With DFT (r2SCAN), we obtain for amorphous Fe89Hf11 (remark: a learned potential made the glass; some cells are partly ordered) a cv (harmonic, 100 K) of 0.205 J/(g K), a cv (harmonic, 150 K) of 0.271 J/(g K), a cv (harmonic, 200 K) of 0.305 J/(g K), a cv (harmonic, 250 K) of 0.323 J/(g K), a cv (harmonic, 300 K) of 0.333 J/(g K) and a cv (harmonic, 400 K) of 0.344 J/(g K). Calculations on amorphous 46.2TiO2-20Nb2O5-18.5Ta2O5-15.4Bi2O3 (mol%) with r²SCAN+rVV10 (remark: a learned potential made the glass) yield a cv (harmonic, 500 K) of 0.441 J/(g K) and a cv (harmonic, 600 K) of 0.456 J/(g K). With r²SCAN+rVV10, we obtain for amorphous Hf0.58Al0.42O1.608N0.121 (remark: a learned potential made the glass) a cv (harmonic, 100 K) of 0.127 J/(g K), a cv (harmonic, 150 K) of 0.198 J/(g K), a cv (harmonic, 200 K) of 0.258 J/(g K), a cv (harmonic, 250 K) of 0.305 J/(g K), a cv (harmonic, 300 K) of 0.341 J/(g K) and a cv (harmonic, 400 K) of 0.388 J/(g K). Calculations on amorphous Al40Hf31Nb29 oxide with r²SCAN+rVV10 (remark: a learned potential made the glass) yield a cv (harmonic, 100 K) of 0.155 J/(g K), a cv (harmonic, 150 K) of 0.244 J/(g K), a cv (harmonic, 200 K) of 0.318 J/(g K), a cv (harmonic, 250 K) of 0.375 J/(g K), a cv (harmonic, 300 K) of 0.419 J/(g K) and a cv (harmonic, 400 K) of 0.478 J/(g K). With r²SCAN+rVV10, we obtain for amorphous 95Ga2O3·5In2O3 (remark: a learned potential made the glass) a cv (harmonic, 500 K) of 0.574 J/(g K) and a cv (harmonic, 600 K) of 0.595 J/(g K). Calculations on amorphous 66.3HfO2-28.4SiO2-5.3Ta2O5 (mol%) with r²SCAN+rVV10 (remark: a learned potential made the glass) yield a cv (harmonic, 100 K) of 0.131 J/(g K), a cv (harmonic, 150 K) of 0.194 J/(g K), a cv (harmonic, 200 K) of 0.245 J/(g K), a cv (harmonic, 250 K) of 0.285 J/(g K), a cv (harmonic, 300 K) of 0.316 J/(g K) and a cv (harmonic, 400 K) of 0.358 J/(g K). Calculations on amorphous 78HfO2·22ZrO2 with r²SCAN+rVV10 (remark: a learned potential made the glass) yield a cv (harmonic, 500 K) of 0.349 J/(g K) and a cv (harmonic, 600 K) of 0.361 J/(g K). With r²SCAN+rVV10, we obtain for amorphous Ga57In43 oxide (remark: a learned potential made the glass) a cv (harmonic, 500 K) of 0.494 J/(g K) and a cv (harmonic, 600 K) of 0.510 J/(g K). Calculations on amorphous Al0.56Hf0.44O1.594N0.084 with r²SCAN+rVV10 (remark: a learned potential made the glass) yield a cv (harmonic, 100 K) of 0.136 J/(g K), a cv (harmonic, 150 K) of 0.218 J/(g K), a cv (harmonic, 200 K) of 0.287 J/(g K), a cv (harmonic, 250 K) of 0.343 J/(g K), a cv (harmonic, 300 K) of 0.386 J/(g K) and a cv (harmonic, 400 K) of 0.443 J/(g K). Calculations on amorphous Ti79La13Nb8 oxide with r²SCAN+rVV10 (remark: a learned potential made the glass) yield a cv (harmonic, 500 K) of 0.692 J/(g K) and a cv (harmonic, 600 K) of 0.717 J/(g K). With DFT (r2SCAN), we obtain for amorphous Fe68Co22B10 (remark: a learned potential made the glass; some cells are partly ordered) a cv (harmonic, 500 K) of 0.459 J/(g K) and a cv (harmonic, 600 K) of 0.465 J/(g K).